Calculated properties

- VAcO3 [I4/mcm]: r2SCAN largest atomic magnetic moment 1.43 μB, magnetization 0.00 T, energy of the lowest non-ferromagnetic order relative to the ferromagnetic state -63 meV per magnetic atom
- Ra2MnO6H6 [P2_1/c]: r2SCAN+U largest atomic magnetic moment 4.23 μB, magnetization 0.00 T, energy of the lowest non-ferromagnetic order relative to the ferromagnetic state -2 meV per magnetic atom
- Fe2OF3 [Amm2]: r2SCAN+U largest atomic magnetic moment 3.93 μB, magnetization 0.17 T, energy of the lowest non-ferromagnetic order relative to the ferromagnetic state -109 meV per magnetic atom
- Cr3NaO8 [C2/m]: r2SCAN+U largest atomic magnetic moment 2.32 μB, magnetization 0.00 T, energy of the lowest non-ferromagnetic order relative to the ferromagnetic state -5 meV per magnetic atom
- InFeCa [P-62m]: r2SCAN largest atomic magnetic moment 2.94 μB, magnetization 0.00 T, abs(P(E_F)) 0.00 %, energy of the lowest non-ferromagnetic order relative to the ferromagnetic state -14 meV per magnetic atom
- CuLa3Si2 [Pnma]: r2SCAN+rVV10 (remark: the magnetic order is undecided) largest atomic magnetic moment 0.22 μB, magnetization 0.14 T, abs(P(E_F)) 61 %, energy of the lowest non-ferromagnetic order relative to the ferromagnetic state 3 meV per magnetic atom
- WSn11Sr4O16 [P1]: r2SCAN largest atomic magnetic moment 0.47 μB, magnetization 0.00 T, energy of the lowest non-ferromagnetic order relative to the ferromagnetic state -6 meV per magnetic atom
- Li4ON2 [P4/mmm]: r2SCAN largest atomic magnetic moment 0.39 μB, magnetization 0.00 T, energy of the lowest non-ferromagnetic order relative to the ferromagnetic state -24 meV per magnetic atom